compound  space group  functional  remark  result
Al2 Sc1 Ti1  P4/mmm  r²SCAN  -  magnetic moment per formula unit 0.00 μB
HgMnTe2  Cm  PBEsol  -  magnetic moment 0.00 μB per formula unit
Ca1 O6 Pb2 Sr1  R3  r²SCAN  -  net magnetisation 0.00 μB per formula unit
Ti2VIr3Ga3  P63/mmc  PBE  -  net magnetic moment 0.00 μB per formula unit
aluminum antimonate (AlSbO4)  P-42_1m  r²SCAN  -  net magnetisation 0.00 μB per formula unit
Al7 Ga1 Te12  Pm  r2SCAN+rVV10  -  total magnetic moment 0.00 μB per formula unit
FeCo7Al17Ge3  Amm2  r²SCAN  the magnetic order is undecided  total magnetization per formula unit 1.19 μ_B
Li1 P2 S6 Ti1  P312  r2SCAN+rVV10  -  magnetic moment 0.00 μB/formula unit
Al1 F6 La1  C2/m  r2SCAN+rVV10  -  total spin moment per formula unit 0.00 μB
Mg2 Mn2 Ti1  I4/mmm  optB88-vdW  doubtful; another spin order may be lower  magnetic moment per formula unit 4.60 μB
Al2 Fe1 Hf3 Zr3  P-62m  r²SCAN  -  total magnetic moment 0.00 μB/formula unit
Cr1 Cu5 F8  R-3m  PBE+U  another spin order may be lower  magnetic moment 3.00 μB per formula unit
Cu2GeSe2S  Imm2  r²SCAN  -  net magnetic moment 0.00 μB/formula unit
Bi1 Sb1 Zn1  P1  r2SCAN+rVV10  -  total magnetic moment 0.00 μB/formula unit
Cs2RuRhH6  P-3m1  r²SCAN  -  net moment 0.00 μB/formula unit
F7 Ga1 Pb1  P2_1  r²SCAN  -  magnetic moment per formula unit 0.00 μB
H6 Mg7 O14 Si2  P6_3  r²SCAN  -  total spin moment 0.00 μB per formula unit
Ti3MoB4  Amm2  r²SCAN  -  magnetic moment 0.00 μB per formula unit
alpha-uranium trioxide  P-3m1  r2SCAN+rVV10  -  magnetic moment 0.00 μB/formula unit
Ag2 Ca1 Ni9  P6_3/mmc  PBE  another spin order may be lower  total magnetization per formula unit 3.53 μ_B
jeppeite (potassium hexatitanate)  C2/m  r2SCANh  -  net magnetisation 0.00 μB per formula unit
H6 Ho2 Re1  Fm-3m  r²SCAN  4f moments left out  magnetic moment 0.00 μB per formula unit
ZrIr3B  Pm-3m  r²SCAN  -  net magnetic moment 0.00 μB/formula unit
As1 Na1 O6 W1  P312  r²SCAN  -  net magnetic moment 0.00 μB/formula unit
MoCd6  Fm-3m  LDA  -  net magnetic moment 0.00 μB per formula unit
Cu1 K1 S3 Zr1  Cmcm  r²SCAN  -  net moment 0.00 μB/formula unit
F2 Fe2 O1  C2/c  r2SCAN+U  -  net moment per formula unit 0.00 μB
Cd1 Cr1 F6 In1  P312  HSE06  another spin order may be lower  total spin moment 3.00 μB per formula unit
Ba3 Mn1 S6 Y1  R-3c  r2SCAN+rVV10  -  total magnetic moment 4.00 μB per formula unit
Po2 S1 Sb2  R-3m  r2SCAN+rVV10  -  total magnetic moment per formula unit 0.00 μB
B2 S4 W1  P-6m2  r2SCAN+rVV10  -  total magnetization per formula unit 0.00 μ_B
Co1 Ni3  I4/mmm  r²SCAN  -  total magnetization per formula unit 3.92 μ_B